crystal, space group, method, remark, result
CLa5Sn3, "P63/mcm, No. 193", r2SCAN, "In frozen waves, with the same functional and other k-points, the mode nearest to the one at 22 cm⁻¹ lies at 34, so that frequency is doubtful", relative change in cell parameter a (%) for a relative volume change of 1% 0.26; per cent change in c-axis length for a unit-cell volume change of 1 per cent 0.48
HgMg2Se5Zn2, "I-4m2, No. 119", r²SCAN+rVV10, -, relative change in cell parameter a (%) for a relative volume change of 1% 0.35; per cent change in c-axis length for a unit-cell volume change of 1 per cent 0.30
Sc3Ti5N8, R-3m, r2SCAN, -, relative change in cell parameter a (%) for a relative volume change of 1% 0.34; per cent change in c-axis length for a unit-cell volume change of 1 per cent 0.33
Al5Fe2, "P63/mmc, No. 194", r2SCAN, -, relative change in cell parameter a (%) for a relative volume change of 1% 0.33; per cent change in c-axis length for a unit-cell volume change of 1 per cent 0.34
AgGaSe4Zn2, "I-42m, No. 121", r2SCAN, -, relative change in cell parameter a (%) for a relative volume change of 1% 0.32; per cent change in c-axis length for a unit-cell volume change of 1 per cent 0.35
stannite Ag2CdGeSe4, I-42m, r²SCAN+rVV10, -, relative change in cell parameter a (%) for a relative volume change of 1% 0.35; per cent change in c-axis length for a unit-cell volume change of 1 per cent 0.31
CsO2, "C2/m, No. 12", r2SCAN, -, relative change in cell parameter a (%) for a relative volume change of 1% 0.29; Δb/b (%) per 1% ΔV/V 0.52; per cent change in c-axis length for a unit-cell volume change of 1 per cent 0.17
BaO3Ti, "C2221, No. 20", r2SCAN, -, relative change in cell parameter a (%) for a relative volume change of 1% 0.45; Δb/b (%) per 1% ΔV/V 0.26; per cent change in c-axis length for a unit-cell volume change of 1 per cent 0.29
CrNb4S8, "P63/mmc, No. 194", r2SCAN, -, relative change in cell parameter a (%) for a relative volume change of 1% 0.24; per cent change in c-axis length for a unit-cell volume change of 1 per cent 0.52
Bi2O2Sr2Te3, "C2/m, No. 12", r²SCAN+rVV10, -, relative change in cell parameter a (%) for a relative volume change of 1% 0.54; Δb/b (%) per 1% ΔV/V 0.22; per cent change in c-axis length for a unit-cell volume change of 1 per cent 0.36
Fe6Ge6Nb, "P6/mmm, No. 191", r2SCAN, -, relative change in cell parameter a (%) for a relative volume change of 1% 0.33; per cent change in c-axis length for a unit-cell volume change of 1 per cent 0.33
InN7P4, "Pmn21, No. 31", r2SCAN, -, relative change in cell parameter a (%) for a relative volume change of 1% 0.32; Δb/b (%) per 1% ΔV/V 0.36; per cent change in c-axis length for a unit-cell volume change of 1 per cent 0.33
B2CNi2Pr, "I4/mmm, No. 139", r2SCAN, -, relative change in cell parameter a (%) for a relative volume change of 1% 0.30; per cent change in c-axis length for a unit-cell volume change of 1 per cent 0.40